Calculated properties

Ti3MoRh2 (space group P4/mmm) by r²SCAN -> color coordinate L* 80, a* coordinate in CIELAB color space -1, b* value 6, C* 6
C36H44 (space group No. 2) by r2SCAN+rVV10 -> heat of formation -0.1 eV per atom
LaHfNbO6 (space group No. 163), -0.5% (0001) biaxial strain by r²SCAN -> εs 28
CoGe2 (space group No. 58) by r²SCAN -> Co 3d PDOS per atom integrated over occupied states 7.9, Co 3d-band center vs. EF (occupied states) -2.35 eV, Ge 4s PDOS per atom integrated over occupied states 1.5, Ge 4s-band center vs. EF (occupied states) -8.60 eV, Ge 4p PDOS per atom integrated over occupied states 2.6, Ge 4p-band center vs. EF (occupied states) -3.88 eV
Zr6CoCu (space group No. 139) by r²SCAN -> G-modulus 49.7 GPa, E-modulus 129 GPa, lateral contraction ratio ν 0.30, ρ 6.95 g/cm^3, B 106 GPa, universal anisotropy factor AU 0.39
WTe2 (space group No. 31) by revPBE (remark: it relaxed far from the starting structure) -> heat of formation -0.1 eV per atom; vs experiment: formation enthalpy -38 kJ/mol (single crystal, 298.15 K, fluorine combustion calorimetry)
TaCuAu4 (space group P4/mmm) by r²SCAN (remark: metallic, and in good metals electrons carry most of the heat) -> ratio of bulk to shear moduli (K/G) 4.17, longitudinal elastic wave velocity (vl) 3.56 km/s, S-wave velocity VS 1.52 km/s, mean sound velocity vm 1.72 km/s, θD 201 K, glass limit of κ_lat 0.57 W/m-K
double perovskite Sr2CuWO6, ε_biax = +1.5% in the (100) plane, all other strains zero by GGA-PBEsol -> DOS within ~0.2 eV of EF 0.307 states/eV per atom, strain energy 4.506 meV atom⁻¹, average of the two in-plane principal stresses (tension taken as positive) 4.220 GPa
V3Pd2Pt3 (space group No. 71) by r²SCAN -> N(EF) including spin-orbit coupling 0.91 per eV per atom
amorphous Sn73Zn20W7 oxide by r2SCAN+rVV10 (remark: a learned potential made the glass) -> mass density 6.486 g/cm^3, E-modulus 114.662 GPa, average cation coordination number 5.557, bond length averaged over all bonds 2.044 angstrom, formation energy per atom (E_form) -1.766 eV per atom
Hf2TiS2Se4 (space group C2/m), sheet, 1 layer by r2SCAN+D3(BJ) -> cleaving energy 0.4 J/m^2
Ba3Zn2Bi4 (space group C2/m) by r2SCAN+rVV10 -> average Ba Bader charge 1.26 e, average Zn Bader charge 0.11 e, average Bi Bader charge -1.00 e
β-Al1.25In0.25Ga0.5O3–β-Al0.75In0.5Ga0.75O3 heterointerface on a (010) β-Ga2O3 substrate by a dielectric-dependent hybrid+SOC (remark: this method failed a lab check: barrier for holes) -> barrier height for holes going from β-Al1.25In0.25Ga0.5O3 to β-Al0.75In0.5Ga0.75O3 -0.170 eV
Ca2MgPt2Ge3 (space group No. 8) by r²SCAN -> average Ca Bader charge 1.37 e, average Mg Bader charge 1.50 e, average Pt Bader charge -1.67 e, average Ge Bader charge -0.30 e
Al2Ti4O11 (space group P-1) by rVV10 -> lowest q = 0 optical phonon frequency ν_opt (minus sign if imaginary) 79.69 cm^-1
VPd6Au3 (space group P21/m) by r²SCAN -> heat of formation -0.2 eV per atom
Ba2Zn5Al3 (space group No. 115) by r²SCAN -> heat of formation -0.2 eV per atom
Mn2P3 (space group C2/m) by r²SCAN -> incompressibility 75 GPa
MgPt(BO3)2 (space group No. 148), at 300 kelvin by r²SCAN -> intragranular κ_lat along the a axis (grain size 100 nm) 16 W/m-K, intragranular κ_lat along the b axis (grain size 100 nm) 16 W/m-K, lattice thermal conductivity along the c axis within a single 100 nm grain 7.9 W/m-K
CdAlBiTe (space group No. 160), free carriers (electrons) by HSE06+SOC -> maximum power factor divided by relaxation time at room temperature with a Seebeck coefficient magnitude of at least 100 μV/K 0.52 ×10¹⁰ W/(m K² s), maximum power factor divided by relaxation time at 600 K with a Seebeck coefficient magnitude of at least 100 μV/K 1.4 ×10¹⁰ W/(m K² s), maximum power factor divided by relaxation time at 900 K with a Seebeck coefficient magnitude of at least 100 μV/K 3.8 ×10¹⁰ W/(m K² s)
Y3Au2In (space group No. 123), (100) face, top layer half a plane of Au2In, then 3 Y by r²SCAN -> isotropic surface stress f (tensile positive) 0.6 N/m
Sc5BiTe4 (space group Immm), neutral N interstitial, 30-atom cell by HSE06 -> DOS within ~0.4 eV of EF 0.474 states/eV per atom
orthorhombic MgGeN2 (space group Pna21), temperature: 300 by HSE06 -> lattice thermal cond. κ_latt ∥ c (T = 300 K, HSE06, Boltzmann eq.) 69.41 W/m-K
NaLuMo2O8 (space group I-4) by r²SCAN -> Lu 5d PDOS per atom integrated over occupied states 1.1, occupied Lu 5d band center relative to the valence band maximum -3.14 eV, Lu 4f PDOS per atom integrated over occupied states 14, occupied Lu 4f band center relative to the valence band maximum -2.00 eV, Mo 4d PDOS per atom integrated over occupied states 3.4, occupied Mo 4d band center relative to the valence band maximum -3.97 eV